Computed values

crystal; symmetry; method; frequency of the lowest Γ-point optical mode (negative values denote imaginary frequencies) [1/cm]
2H-S2Sn; No. 164; CHGNet 0.3.0+D3(BJ) (machine-learned potential); 150.6
D1a MoNi4; -; HSE06; 182.8